| crystal | space group | case | functional | remark | result |
|---|---|---|---|---|---|
| RbIrSbO6 | P312 | - | r²SCAN shifted to the HSE06 gap | - | calculated absorption onset energy minus bandgap 0.08 eV; threshold energy for direct absorption of 10 per micrometer 2.05 eV; photovoltaic efficiency limit of a 0.5 μm film from direct optical transitions 25.1 % |
| Ge3 La2 Ni4 Rh1 | No. 115 | - | r2SCAN | - | Ni–Ge nearest-neighbor distance 2.39 Å; Ni–Rh nearest-neighbor distance 2.47 Å; La–Ni nearest-neighbor distance 3.12 Å |
| rhombohedral Mn5Al8 | - | Ta-for-Mn substitution (next to 7 Al and 5 Mn), 1 of 10 replaced | r2SCAN | - | a 12.99 Å; length of lattice vector c 7.959 Å; average of the 12 shortest interatomic distances from the doping site 2.760 Å; relative change in mean atomic volume 3.304 % |
| Cu3Tm2KSe5 | No. 63 | Cu and Tm on each other's sites, charge: 0 | r2SCAN | ends as another defect, in which an exchanged atom lies far from the site that it was given | total energy change on exchanging the positions of two nearby atoms 1.67 eV |
| SrMoO3 | Imma | +1.5% uniaxial strain along [001], other dimensions held | r2SCAN | - | E_strain 2.438 meV/atom; tension-positive uniaxial stress 4.434 GPa |
| 8H-silicon carbide | - | hole carriers | r²SCAN + spin-orbit coupling | - | thermopower at 300 K for a doping level of 1e+18 cm⁻³ 608 uV/K; thermopower at 300 K for a doping level of 1e+19 cm⁻³ 410 uV/K; thermopower at 300 K for a doping level of 1e+20 cm⁻³ 216 uV/K; thermopower at 300 K for a doping level of 1e+21 cm⁻³ 71 uV/K |
| C2 Fe1 Sc1(111) surface | No. 129 | terminated by C over ScC | r2SCAN | - | surface relaxation Δz of the outer C atoms (relative to the slab center, outward positive) -0.23 Å |
| LaCoSn3 | I4mm | - | r2SCAN | - | total DOS at the Fermi energy calculated with SOC 0.40 per eV per atom |